DFT results

formula; symmetry; theory; result
AlGaO3; No. 155; PET-OMAD-S (machine-learned potential); "volume of the conventional unit cell (hexagonal axes) 274.3 Å³; number of formula units Z 6"
ClNO2Rb2; No. 38; r²SCAN+rVV10; volume of the conventional unit cell (12 atoms) 259.1 Å³
Ti3CoPt2Si3; P3m1; DFT-r2SCAN; "unit-cell volume 146.6 Å³; number of atoms in the cell 9; volume per atom 16.29 Å³"
F5RbTh; No. 14; PBE0; "conventional cell volume 472.1 Å³; number of formula units Z 4"
L12 Pt3Sn; -; vdW-DF2; "unit cell volume 74.53 Å³; number of formula units Z 1; volume per atom 18.63 Å³"
AlCa3O12ScSi3; No. 206; r²SCAN+U; cell volume (160 atoms) 1747 Å³
zinc-blende SiGe; F-43m; DFT-r2SCAN; "volume of the unit cell 170.3 Å³; number of formula units Z 4; volume per atom 21.29 Å³"
AgAl6Cu3; No. 156; DFT-PBEsol; "conventional cell volume 152.7 Å³; number of atoms in the cell 10"
Ti4TaNbP2; Amm2; N12; "unit cell volume 238.2 Å³; number of formula units Z 2; volume per atom 14.89 Å³"
B2 TiRh; Pm-3m; DFT-PBEsol; "conventional cell volume 29.11 Å³; number of formula units Z 1"
stannite Cu2HgSnSe4; I-42m; DFT-PBEsol; volume of the unit cell (Z = 2) 386.1 Å³
LaAuGa; Pnma; DFT-r2SCAN; "volume of the unit cell 279.8 Å³; number of atoms in the cell 12"